Simulation summary

| crystal | symmetry | theory | phonon energy ħω below which 50% of the resistivity ρ(77 K) arises [meV] |
|---|---|---|---|
| Li$_2$AgSn | F-43m | PBEsol+SOC | 8.5 |
| LaRh$_6$Ge$_4$ | P-6m2 | r²SCAN | 16 |
| Nb3B3C | Cmcm | r²SCAN | 16 |
| Pd$_5$InSe | P4/mmm | r²SCAN | 11 |
| Ti$_8$AlC$_4$ | I4/m | r²SCAN | 24 |
| ScTeS | Cmcm | r²SCAN | 14 |
| Mo$_3$NiB$_3$ | Cmcm | r²SCAN | 24 |
| YAgSn | P63mc | PBEsol+SOC | 11 |
| Cu$_5$Si | P-62m | r²SCAN | 15 |
| YPtIn | P-62m | r²SCAN | 11 |
| YB4 | P4/mbm | r²SCAN | 18 |